crystal; space group; method; average Bader volume of Pd [Å^3]; average Bader volume of Sb [Å^3]; average Bader volume of As [Å^3]
AsPd₈Sb₂; No. 12; r2SCAN meta-GGA; 16.6; 17.2; 14.3